Simulation summary

rhombohedral Mn₂TiSnO₆ (manganese titanium tin oxide) (R3) by r2SCAN+U -> effective density of valence states at 300 K 1.8e+20 per cm³, distance to the next valence band of its spin 0.00 eV, distance to the valence top of the other spin 0.08 eV
monoclinic SnMoO₂ (tin molybdenum oxide) (P2/c) by r2SCAN+U+rVV10 -> mean phonon frequency 287 cm-1, Debye temperature of the mean phonon frequency 551 K, widest phonon gap 68 cm-1, zero point energy 53.5 meV/atom, isochoric specific heat at 298 K 0.334 J/(g K)
sulvanite copper niobium sulfide (P4̄3m), sulfur vacancy (VS), in the growth that favours it most by r2SCAN with HSE06 band edges (remark: further charges may be stable) -> formation energy with Fermi level in mid gap 3.19 eV
Ta2Ir2InSb (I-42d) by DFT-r2SCAN -> rms displacement along one axis at 0 K (Ta) 0.027 Å, rms displacement along one axis at 0 K (Ir) 0.027 Å, rms displacement along one axis at 0 K (In) 0.032 Å, rms displacement along one axis at 0 K (Sb) 0.031 Å
monoclinic Zn₂BeCl₆ (zinc beryllium chloride) (C2/c) by r2SCAN+rVV10 -> formation energy -1.50 eV/atom
tetragonal intermetallic Ti₂V₂Au (I4/mmm) by DFT (LDA) -> formation energy -0.23 eV/atom
monoclinic GaAl₇N₈ (gallium aluminum nitride) (Cm), aluminum vacancy (VAl), site 4b at 0.33 0.25 0.17 by DFT-HSE06 -> emission width at 300 K (electron capture at charge -2) 0.61 eV
rhombohedral ScInO₃ (scandium indium oxide) (R3̄), oxygen interstitial (Oᵢ), in the growth that favours it most by r2SCAN with HSE06 band edges -> formation energy with Fermi level in mid gap 2.69 eV
cubic MgS(100) on orthorhombic Y₃GaO₆(110) by r2SCAN+rVV10 -> work of separation 0.984 J/m², shortest distance across 2.10 Å, interface dipole 1.49 eV
tetragonal Sr₂GaTaO₆ (strontium gallium tantalate) (I4/m), holes by HSE06+SOC -> Seebeck coefficient at 600 K (doping 1e+18 per cm³) 794 μV/K, Seebeck coefficient at 600 K (doping 1e+19 per cm³) 596 μV/K, Seebeck coefficient at 600 K (doping 1e+20 per cm³) 398 μV/K, Seebeck coefficient at 600 K (doping 1e+21 per cm³) 204 μV/K
monoclinic LaSc₃(BO₃)₄ (lanthanum scandium borate) (C2/c), at 600 K by DFT-r2SCAN -> lattice thermal conductivity (a) 1.9 W/(m K), lattice thermal conductivity (b) 2.3 W/(m K), lattice thermal conductivity (c) 1.6 W/(m K)
cubic Hf₇Te (hafnium telluride) (Fm3̄m) by DFT-PBEsol -> formation energy -0.12 eV/atom
V₂C contact on 6H-SiC(0001) by r2SCAN with HSE06 band edges (remark: this method failed its lab check) -> electron barrier 1.06 eV, hole barrier 1.84 eV
rhombohedral MgCdHg₂Te₄ (magnesium cadmium mercury telluride) (R3m), (112̄0) face, 9.2 Å film by DFT-PBEsol -> surface ionization energy 5.19 eV
orthorhombic ScInAl₂N₄ (scandium indium aluminum nitride) (Cmmm) by DFT-HSE06 -> lattice constant a 6.140 Å, lattice constant b 8.690 Å, lattice constant c 3.092 Å, density 5.431 g/cm³, mean distance to the nearest neighbour 2.162 Å, shortest distance from Al to its first shell of neighbours 2.173 Å
C12N (R-3) by r2SCAN+rVV10 -> calculated band gap 0.47 eV
orthorhombic Al₅As₃S₃ (Pmm2), manganese incorporated on the aluminum sublattice (MnAl), site 2h at 0.5 0.18 0.5 by DFT-HSE06 -> transition level above valence band (0/-1) 0.59 eV, transition level below conduction band (0/-1) 1.72 eV
tetragonal intermetallic LaAuGa₂Al₄ (P4/mmm) by DFT-PBEsol -> volume 19.1 Å³/atom
trigonal Ti₄CBi₂N (P3̄m1) by DFT-r2SCAN -> states at the Fermi level 0.63 per eV per atom
CuAu-ordered Ga₂AsP, phosphorus antisite on the gallium site (PGa), in the growth that favours it most by r2SCAN with HSE06 band edges -> formation energy with Fermi level at valence band top (charge +2) 0.50 eV, formation energy with Fermi level at valence band top (charge +1) 1.20 eV, formation energy with Fermi level at valence band top (charge 0) 2.16 eV, formation energy with Fermi level at valence band top (charge -1) 3.81 eV, formation energy with Fermi level at valence band top (charge -2) 5.74 eV
monoclinic Al₂CaSiO₆ (P2₁/c) by DFT-r2SCAN -> electron effective mass 0.46 m_e
orthorhombic MgZnSn₂As₄ (magnesium zinc tin arsenide) (Aem2) by WC (remark: doubtful: it includes the strain energy of another functional's geometry) -> energy relative to the I-4 order 21.82 meV/atom
orthorhombic intermetallic Ba₂CuAl (Amm2) by DFT-r2SCAN -> colour CIELAB (L*) 77, colour CIELAB (a*) -1, colour CIELAB (b*) 6, colour CIELAB (C*) 6
tetragonal intermetallic NbFeIr₂ (P4/mmm), tantalum incorporated on the niobium sublattice (TaNb), 1 in 8 by OFR2 -> density of states within about 0.4 eV of the Fermi level 0.707 states/eV per atom, spin polarisation near the Fermi level -16.47 %, net spin moment of the cell 10.71 μB, largest spin moment on one atom 1.689 μB